compound; space group; method; result
CaF2-type Al2Pt; -; PBE; unit cell volume (12 atoms) 212.2 Å³
AgCuZnPbSe4; I-4; HSE12; "unit cell volume 408.8 Å³; number of atoms in the cell 16"
Ni2Ce3B2N3; I4/mmm, no. 139; r2SCAN; "unit cell volume 256.5 Å³; number of atoms in the cell 20; volume per atom 12.82 Å³"
AlAg2BaSe4; I222, no. 23; r2SCAN; "unit cell volume (Z = 2) 415.1 Å³; volume per atom 25.95 Å³"
MgZnIn; F-43m; rMS-RPBEl; unit cell volume (Z = 4) 266.3 Å³
NbZrSiGe; Pmm2, no. 25; PET-OMAD-S (machine-learned potential); "unit cell volume (8 atoms) 137.4 Å³; volume per atom 17.18 Å³"
Sn2AgCu5; Pmm2, no. 25; PBE; "unit cell volume 123.9 Å³; number of atoms in the cell 8; volume per atom 15.49 Å³"
Ag2KSbS4; I-42m, no. 121; r2SCAN; "unit cell volume (16 atoms) 406.2 Å³; volume per atom 25.39 Å³"
Ca4N3; I-43d, no. 220; r2SCAN; "unit cell volume 431.5 Å³; number of atoms in the cell 28"
BaPd2Zn2; Fmmm; HSE06; unit cell volume (Z = 4) 433.4 Å³
Ru2ReB3; I4_1md, no. 109; r2SCAN; unit cell volume (Z = 4) 246.2 Å³
Cd2RbKO3; R-3m, no. 166; r2SCAN; unit cell volume (hexagonal axes, 21 atoms) 578.0 Å³
ZnFeTi6; I4/mmm, no. 139; r2SCAN; "unit cell volume (Z = 2) 253.3 Å³; volume per atom 15.83 Å³"
ZrTiC; C2/m; HSE06; unit cell volume (Z = 4) 180.8 Å³
AlB2As2Sb; P3m1, no. 156; PBEsol; unit cell volume (6 atoms) 108.3 Å³
Zr2S; P6_3/mmc, no. 194; OFR2; "unit cell volume 120.2 Å³; number of atoms in the cell 6"
Al2GeSiO7; Cm, no. 8; r²SCAN+D3(BJ)-ATM; "unit cell volume 228.1 Å³; number of formula units Z 2"
MgCo3Zn2; P6/mmm; r2SCAN; unit cell volume (Z = 2) 157.8 Å³
UBN; Cmcm, no. 63; PBEsol; "unit cell volume (Z = 4) 133.5 Å³; volume per atom 11.12 Å³"
rock-salt GeAs; -; PBEsol; "unit cell volume 152.7 Å³; number of formula units Z 4"
C15 Rh2Gd; -; AM05; "unit cell volume (24 atoms) 414.2 Å³; volume per atom 17.26 Å³"
PuInCuS3; Cmcm, no. 63; r2SCAN; "unit cell volume 562.6 Å³; number of formula units Z 4"
RuCoCaGe2; I-4m2, no. 119; vdW-DF3-opt1; "unit cell volume 168.1 Å³; number of formula units Z 2; volume per atom 16.81 Å³"
CoNb4Si; P4/mcc, no. 124; PBE; "unit cell volume 192.3 Å³; number of formula units Z 2"
Sc2MgO; R3m, no. 160; SevenNet-l3i5 (machine-learned potential); "unit cell volume (hexagonal axes) 206.6 Å³; number of atoms in the cell 12"
In2MgGeN4; I-42m, no. 121; HSE12; "unit cell volume 214.7 Å³; number of atoms in the cell 16; volume per atom 13.42 Å³"
Ga7Dy2Ge5; P1, no. 1; r2SCAN; "unit cell volume 314.0 Å³; number of atoms in the cell 14"
PtMo3Se8; R-3, no. 148; PBEsol; unit cell volume (hexagonal axes, 36 atoms) 688.9 Å³
Ag4CuNiIn2; Pmm2; SevenNet-0 (machine-learned potential); "unit cell volume 137.1 Å³; number of formula units Z 1; volume per atom 17.14 Å³"
CdAu2SiSe4; I-42m, no. 121; SevenNet-0 (machine-learned potential); "unit cell volume 420.7 Å³; number of atoms in the cell 16; volume per atom 26.30 Å³"
Li2SrCu2N2; P4/mbm; r2SCAN; unit cell volume (Z = 2) 191.9 Å³
CdAl5; Pmma, no. 51; r²SCAN-L; "unit cell volume (12 atoms) 210.4 Å³; volume per atom 17.53 Å³"